Computed values

We ran PET-OMat-S (machine-learned potential) on TiLa₄CAs₄ (No. 187) and found that its volume of the unit cell (10 atoms) is 323.8 Å³ and its volume per atom is 32.38 Å³. When GaCoCu₂ (No. 225) is calculated with DFT (PBEsol), the volume of the unit cell (Z = 4) is 185.9 Å³. When Ta5Mn (P4/mmm) is calculated with HSE06 hybrid DFT, the volume of the unit cell (Z = 1) is 101.2 Å³. We ran r2SCAN meta-GGA on ordered Sr₀.₅Ca₀.₅O (No. 122) and found that its volume of the unit cell (16 atoms) is 313.3 Å³.